Task: estimate the rev-vdW-DF2 result for F₂NiS₂Se₄ (space group Cm).
Answer: volume of the unit cell 367.3 Å³ and number of formula units Z 2

Q: What does hybrid DFT (HSE06) give for Mg₄S₅Se₃Zn₄ (space group P1)?
A: The conventional cell volume is 361.0 Å³ and the number of formula units Z is 1.

Task: estimate the SevenNet-0 (machine-learned potential) result for GaInO₃ (space group Cmcm).
Answer: volume of the unit cell (20 atoms) 214.3 Å³ and volume per atom 10.71 Å³

Task: estimate the DFT (r2SCAN) result for MgS₄Sm₂ (space group Fd3̄m).
Answer: cell volume 1454 Å³ and number of formula units Z 8

Task: estimate the DFT (r2SCAN) result for Cr2S3 (space group P6322).
Answer: cell volume (10 atoms) 166.1 Å³

Task: estimate the DFT (r2SCAN) result for Sr6Ag5 (space group Immm).
Answer: cell volume V 712.1 Å³ and number of formula units Z 2

Task: estimate the DFT (PBE) result for orthorhombic BaBr2 (space group Pnma).
Answer: unit-cell volume 425.7 Å³, number of atoms in the cell 12 and volume per atom 35.47 Å³

Q: What does DFT (PBE) give for AgCuNiSn (space group Pmn2₁)?
A: The cell volume V (Z = 2) is 124.0 Å³ and the volume per atom is 15.50 Å³.

Q: What does hybrid DFT (HSE06) give for HfPt2Si2 (space group I4/mmm)?
A: The unit cell volume is 159.0 Å³ and the number of atoms in the cell is 10.

Task: estimate the r²SCAN+U result for Co₃Fe₈O₁₆Zn (space group P4̄m2).
Answer: cell volume V (28 atoms) 301.8 Å³ and volume per atom 10.78 Å³

Q: What does hybrid DFT (HSE06) give for O₂PbV (space group R3̄m)?
A: The volume of the unit cell (hexagonal axes) is 172.5 Å³ and the number of formula units Z is 3.

Task: estimate the rev-vdW-DF2 result for MoNbSe₈Ta₂ (space group Pmm2).
Answer: volume of the unit cell 260.6 Å³ and number of formula units Z 1

Task: estimate the PET-OMAD-S (machine-learned potential) result for SnSr (space group Cmcm).
Answer: cell volume (Z = 4) 268.3 Å³

Q: What does DFT (PBEsol) give for Al₅Ni₂Rh (space group Imm2)?
A: The unit cell volume (16 atoms) is 209.4 Å³.

Task: estimate the DFT (PBE) result for N₂OTi₂ (space group Cmc2₁).
Answer: unit-cell volume (Z = 4) 333.9 Å³

Q: What does DFT (r2SCAN) give for BaVS3 (space group Pm-3m) (remark: doubtful)?
A: The cell volume is 107.2 Å³ and the number of formula units Z is 1.

Task: estimate the DFT (r2SCAN) result for shandite-type Pb₂Rh₃Se₂.
Answer: volume of the unit cell (hexagonal axes) 421.5 Å³, number of formula units Z 3 and volume per atom 20.07 Å³

Task: estimate the PET-MAD-S 1.6 (machine-learned potential) result for yttrium oxide bromide (space group P4/nmm).
Answer: unit-cell volume 123.7 Å³ and number of formula units Z 2

Q: What does PET-OMAD-S (machine-learned potential) give for GaAl2PAs2 (space group Cm)?
A: The unit-cell volume is 263.6 Å³, the number of formula units Z is 2 and the volume per atom is 21.96 Å³.

Q: What does DFT (PBEsol) give for In₅LaPd (space group P4/mmm)?
A: The volume of the conventional unit cell (7 atoms) is 167.6 Å³.

Q: What does DFT (PBEsol) give for Ga₆N₈SiZn (space group Pm)?
A: The volume of the conventional unit cell is 177.7 Å³ and the number of formula units Z is 1.

Task: estimate the hybrid DFT (HSE06) result for Ba2SrAlO (space group P4/mmm).
Answer: unit cell volume (5 atoms) 155.8 Å³ and volume per atom 31.15 Å³

Q: What does DFT (PBEsol) give for cubic caesium lead bromide?
A: The cell volume V is 201.9 Å³ and the number of atoms in the cell is 5.

Task: estimate the DFT (r2SCAN) result for Na6Be2O5 (space group P42/mnm).
Answer: volume of the unit cell 322.9 Å³ and number of formula units Z 2